According to r2SCAN meta-GGA, SrMg (space group Pm3̄m) (remark: metallic, and in good metals electrons carry most of the heat) has a Wiedemann–Franz estimate of κe at room temperature of 39 W/m·K, a ratio of bulk modulus to shear modulus of 1.70, a longitudinal sound velocity of 3.82 km/s, a transverse wave speed cT of 2.19 km/s, a Debye-averaged speed of sound of 2.44 km/s, a θD of 218 K and a lower limit of lattice thermal conductivity of 0.41 W/m·K. According to DFT (PBEsol), Al₄PAsSb₂ (space group Amm2) (remark: without LO-TO splitting) has a highest-frequency Γ mode without LO–TO splitting of 373 cm⁻¹. At the r²SCAN+rVV10 level, a WC (101̄0) (P6̄m2)/TiC (100) (Fm3̄m) junction shows an ideal work of separation of 3.22 J/m2, a shortest distance across the interface of 1.51 Å and a contact potential difference of 0.836 eV. At the HSE06 hybrid DFT level, Li₄CoMn₃O₈ (space group C2/m) shows a largest sphere-integrated Mn moment magnitude of 3.35 μB, a largest sphere-integrated Co moment magnitude of 2.57 μB and a largest sphere-integrated O moment magnitude of 0.14 μB.